Computed values

With TPSS, we obtain for Mg$_{6}$InSn intermetallic in P4/mmm a unit-cell volume (8 atoms) of 179.7 Å³. With r2SCAN, we obtain for aluminum antimonide (AlSb) a unit-cell volume (Z = 4) of 236.4 Å³. With r2SCAN, we obtain for KBiO2 in C2/c a unit-cell volume of 305.7 Å³ and a number of formula units Z of 4. Calculations on Ni$_{4}$AuAl$_{3}$ intermetallic in P4/mmm with r2SCAN yield a unit-cell volume of 98.14 Å³ and a number of formula units Z of 1. Calculations on CaPbTi$_{2}$O$_{5}$Te in Amm2 with SevenNet-l3i5 (machine-learned potential) yield a unit-cell volume of 361.4 Å³, a number of formula units Z of 2 and a volume per atom of 18.07 Å³. With PET-OMat-S (machine-learned potential), we obtain for the aluminum indium arsenide AlIn$_{2}$As$_{3}$ in Cmc2$_{1}$ a unit-cell volume (24 atoms) of 656.6 Å³. With vdW-DF, we obtain for ZnMg2S3 in P3m1 a unit-cell volume (6 atoms) of 138.6 Å³. Calculations on trichromium silicide (Cr$_{3}$Si) in Fm$\bar{3}$m with LDA yield a unit-cell volume (16 atoms) of 174.1 Å³. With vdW-DF-cx, we obtain for the silver gold bromide AgAuBr$_{2}$ in C2/m a unit-cell volume of 223.3 Å³ and a number of atoms in the cell of 8. With GFN1-xTB (tight binding), we obtain for the indium aluminum nitride In$_{4}$AlN$_{5}$ in Cm a unit-cell volume (20 atoms) of 324.8 Å³ and a volume per atom of 16.24 Å³. With PBE, we obtain for the zirconium ruthenium germanide ZrRuGe in Ima2 a unit-cell volume of 601.6 Å³ and a number of atoms in the cell of 36. With HSE06, we obtain for In$_{2}$TeMoO$_{8}$ in Cmmm a unit-cell volume (Z = 2) of 290.0 Å³. Calculations on Pb5Bi2S8 in C2/m with r2SCAN yield a unit-cell volume (60 atoms) of 1608 Å³ and a volume per atom of 26.80 Å³. With vdW-DF2, we obtain for SrPdSb$_{2}$O$_{6}$ in R3 a unit-cell volume (hexagonal axes, Z = 3) of 494.1 Å³. Calculations on HfMoC2 in R3m with HSE12s yield a unit-cell volume (hexagonal axes, 12 atoms) of 134.6 Å³. Calculations on Co$_{8}$Pt intermetallic in I4/mmm with MACE-MPA-0 (machine-learned potential) yield a unit-cell volume (Z = 2) of 207.8 Å³. With PBEsol, we obtain for In$_{2}$AlPSb$_{2}$ in I$\bar{4}$m2 a unit-cell volume of 353.5 Å³ and a number of formula units Z of 2. With MACE-MPA-0 (machine-learned potential), we obtain for the rhodium silicide Rh$_{3}$Si$_{2}$ in P$\bar{3}$m1 a unit-cell volume of 70.54 Å³, a number of atoms in the cell of 5 and a volume per atom of 14.11 Å³. With PET-OMat-S (machine-learned potential), we obtain for the cesium palladium sulfide Cs$_{2}$Pd$_{3}$S$_{4}$ in Fmmm a unit-cell volume of 1009 Å³ and a number of formula units Z of 4. Calculations on Hg$_{4}$SnSe$_{4}$Te in R3m with vdW-DF-C09 yield a unit-cell volume (hexagonal axes) of 736.7 Å³ and a number of formula units Z of 3. Calculations on CaMgLa$_{4}$Zn$_{6}$ intermetallic in I4/mmm with PET-OMat-S (machine-learned potential) yield a unit-cell volume (24 atoms) of 603.7 Å³. With rev-vdW-DF2, we obtain for potassium triniobate (KNb$_{3}$O$_{8}$) in Cmcm a unit-cell volume (48 atoms) of 727.7 Å³ and a volume per atom of 15.16 Å³. Calculations on Ta$_{6}$VW$_{5}$ intermetallic in Immm with r2SCAN yield a unit-cell volume (Z = 2) of 401.3 Å³. With PBEsol, we obtain for TiPt$_{2}$ intermetallic in I4$_{1}$/amd a unit-cell volume (24 atoms) of 357.6 Å³ and a volume per atom of 14.90 Å³. With LDA, we obtain for In7P2As5 in R3m a unit-cell volume (hexagonal axes, Z = 3) of 1127 Å³ and a volume per atom of 26.84 Å³. Calculations on R8 Si in R-3 with PET-MAD-S 1.6 (machine-learned potential) yield a unit-cell volume (hexagonal axes) of 436.6 Å³ and a number of atoms in the cell of 24. Calculations on CaNiSi2O6 in C2/c with r2SCAN+U yield a unit-cell volume (Z = 4) of 437.2 Å³. Calculations on the magnesium zinc sulfide MgZn$_{3}$S$_{4}$ in P$\bar{4}$3m with MACE-MPA-0 (machine-learned potential) yield a unit-cell volume (8 atoms) of 167.3 Å³. Calculations on tetragonal barium carbide in I4/mmm with CHGNet 0.3.0 (machine-learned potential) yield a unit-cell volume (Z = 2) of 142.5 Å³. With LDA, we obtain for YNbO4 in P-4m2 a unit-cell volume (Z = 1) of 66.67 Å³. Calculations on CsBiHgSe3 in Cmcm with r2SCAN+rVV10 yield a unit-cell volume (Z = 4) of 763.7 Å³. With PBEsol, we obtain for GaAl2P3 in P3m1 a unit-cell volume (6 atoms) of 122.1 Å³.